DFT results

[HSE06] In6Te7 [P2_1/m, No. 11]: computed band gap with spin-orbit coupling = 0.00 eV
[HSE06] BiAu2Sr2P [P-6m2, No. 187]: computed band gap with spin-orbit coupling = 0.00 eV
[r²SCAN] Ir2Nb2La [I4/mmm, No. 139]: computed band gap with spin-orbit coupling = 0.00 eV
[r²SCAN] RuUCd2O8 [Cmmm, No. 65]: computed band gap with spin-orbit coupling = 0.00 eV
[r²SCAN] Hf3VZn8 [R3m]: computed band gap with spin-orbit coupling = 0.00 eV
[HSE06] Sn3Ca4Sr3N2 [Cmmm, No. 65]: computed band gap with spin-orbit coupling = 0.00 eV
[r²SCAN] Zn2MoHf3 [Cmmm, No. 65]: computed band gap with spin-orbit coupling = 0.00 eV
[r²SCAN] Pt2PdRh4 [R-3m, No. 166]: computed band gap with spin-orbit coupling = 0.00 eV